First-principles data

| crystal | space group | case | functional | result |
|---|---|---|---|---|
| Zr6Al2PN | C2/m | - | r2SCAN | cell volume per atom 19 A^3/atom |
| chalcopyrite zinc germanium diarsenide | I-42d | As_i center, at the chemical potential limit most favorable to the defect | r²SCAN with HSE06 band edges | formation energy (EF = Eg/2) 3.21 eV |
| tetragonal tungsten monoboride | - | - | r2SCAN | Drude plasma frequency in the a direction 6.3 eV; plasma frequency ωp along c 5.0 eV |
| Mn2CoZn | P4mm | (100) biaxial strain, ε = -1.5% | PET-OMat-S (machine-learned potential) | lowest q = 0 optical phonon frequency ν_opt (minus sign if imaginary) 177.8 cm-1 |
| CsBiO2 | C2/c | - | Meep, on r²SCAN+rVV10 with the gap of HSE06 | 193 nm extinction ratio as a wire-grid polarizer 33.5 dB; transmission of the wire grid at 193 nm 30 % |
| Fr2MnF5 | P4/mmm | - | r²SCAN+U shifted to the HSE06 gap | absorption threshold for vertical transitions at α = 1 μm⁻¹ 6.23 eV; computed onset–gap separation (E_onset − E_gap) 2.12 eV; absorption threshold for vertical transitions at α = 10 μm⁻¹ 6.95 eV; direct optical absorption coefficient α at λ = 589 nm 0.00 per μm; maximum theoretical PV efficiency for a 0.5-micrometer-thick absorber (direct absorption only) 0.0 % |
| Ca2CrHfO6 | P21/c | - | r²SCAN+U | CBM effective mass 10.00 mₑ |
| RbVSbI6 | P312 | - | r²SCAN+U+rVV10 | heat of formation -0.8 eV per atom |